Simulation summary

1. TeSe3O8 in Ama2: r2SCAN+D3(BJ) (remark: doubtful) directionally averaged hole effective mass (harmonic mean) 1.465 m_e